Calculated properties

At the r²SCAN level, a H interstitial paired with substitutional Al on the Zr site (Hᵢ–Al_Zr) in monoclinic ZrO₂ (P2₁/c) shows a (+1/0) charge transition level above the VBM of -0.02 eV and a (0/-2) charge transition level above the VBM of 3.57 eV.
According to r2SCAN+rVV10, La4AsTe2S (P2/m) has a worst-axis resistivity scaling figure of merit ρ_0 × λ of 43.7 ×10⁻¹⁶ Ω m².
According to r2SCAN+rVV10 shifted to the HSE06 gap, C18H18Cl2O (P-1) has a lowest photon energy with direct absorption coefficient α_dir ≥ 1 μm⁻¹ of 5.15 eV, a calculated absorption threshold measured from the band-gap energy of 0.04 eV, a lowest photon energy with direct absorption coefficient α_dir ≥ 10 μm⁻¹ of 5.34 eV, a 589 nm absorption coefficient due to k-conserving transitions of 0.00 per μm and a photovoltaic efficiency limit of a 0.5 μm film from direct optical transitions of 0.0 %.
According to r²SCAN, Cs₂B₂S₃O₁₃ (P2₁/c) has an energy above the hull (EAH) of 0.0 meV per atom, a crystal binding energy relative to isolated atoms of 4.89 eV per atom and a D_calc of 3.25 g/cm³.
According to HSE06, CoPt₂Ni (P2/m) (+1.2% biaxial strain in the (001) plane) has an electronic DOS in a window of about ±0.2 eV centered on the Fermi energy of 0.298 states/eV per atom, a DOS spin polarization near E_F of -5.57 %, a maximum atom-resolved spin moment of 2.275 μB, a strain energy of 5.197 meV per atom and a mean in-plane normal stress in the tension-positive convention of 4.884 GPa.
According to r2SCAN+SOC, electrons in SrZrSe3 (Pnma) (remark: The undoped crystal's own electrons and holes change the coefficient by 10 μV/K or more up to 10¹⁹ per cm³ at 600 K and up to 10¹⁹ at 900 K, and the second set's often at heavier doping and lower temperature too. Those values hang on the gap, and on giving electrons and holes the same relaxation time. r2SCAN usually makes a gap too narrow. HSE06 gives these bands a gap of 0.69 eV) has a thermopower S with 1e+18 carriers/cm³ at room temperature of -449 uV/K, a thermopower S with 1e+19 carriers/cm³ at room temperature of -255 uV/K, a thermopower S with 1e+20 carriers/cm³ at room temperature of -94 uV/K and a thermopower S with 1e+21 carriers/cm³ at room temperature of -19 uV/K.
According to r²SCAN, ThZnPN (R3̄m) has a m* of holes parallel to the (001) plane of 0.45 m₀ and a hole effective mass along the c axis of 2.4 m₀.
According to r²SCAN, YRh₄P₂ (P4₂/mnm) has a calculated band gap of 0.0 eV.